First-principles data

With CHGNet 0.3.0 (machine-learned potential), we obtain for the lead titanium oxide PbTiO3 (Amm2) a cell volume of 130.4 Å³, a number of atoms in the cell of 10 and a volume per atom of 13.04 Å³.
Calculations on the tantalum platinum silicide Ta4PtSi (P4/mcc) with r²SCAN yield a cell volume (12 atoms) of 201.7 Å³.
With r²SCAN, we obtain for Sc2Se2S (Immm) a cell volume of 232.0 Å³ and a number of atoms in the cell of 10.
With r²SCAN, we obtain for La8As2PNS3 (C2/m) a cell volume (Z = 2) of 840.0 Å³.
With MACE-MPA-0 (machine-learned potential), we obtain for GaAlN2 (Cm) a cell volume of 268.4 Å³, a number of formula units Z of 6 and a volume per atom of 11.18 Å³.
With GGA-PBEsol, we obtain for cubic ZrO2 (Fm-3m) a cell volume of 130.8 Å³ and a number of formula units Z of 4.
Calculations on the cesium silver selenide CsAg5Se3 (P42/mnm) with HSE yield a cell volume of 915.1 Å³, a number of atoms in the cell of 36 and a volume per atom of 25.42 Å³.
With r2SCAN+rVV10, we obtain for SrAcS2F (P4/nmm) a cell volume (10 atoms) of 234.0 Å³ and a volume per atom of 23.40 Å³.
With r²SCAN, we obtain for Ta3NbNi4Si4 (Pm) a cell volume of 159.4 Å³ and a number of formula units Z of 1.
Calculations on the titanium niobium antimonide Ti3Nb2Sb (P-3m1) with r²SCAN yield a cell volume (Z = 1) of 106.7 Å³ and a volume per atom of 17.79 Å³.
Calculations on Sr2SbH (P4/nmm) with DFT-LDA yield a cell volume of 203.0 Å³ and a number of formula units Z of 2.
Calculations on beta-RbCO2 with GGA-PBEsol yield a cell volume of 254.4 Å³, a number of formula units Z of 4 and a volume per atom of 15.90 Å³.
With r²SCAN, we obtain for Zr3TiO6S2 (Pm) a cell volume of 173.2 Å³ and a number of atoms in the cell of 12.
Calculations on Cs2NaSbCl6 double perovskite with SCAN yield a cell volume (40 atoms) of 1233 Å³ and a volume per atom of 30.83 Å³.
With GGA-PBE, we obtain for In2PAs (P3m1) a cell volume of 111.9 Å³, a number of formula units Z of 1 and a volume per atom of 27.97 Å³.
Calculations on Al2SeS (R3m) with HSE yield a cell volume (hexagonal axes) of 316.4 Å³, a number of atoms in the cell of 12 and a volume per atom of 26.37 Å³.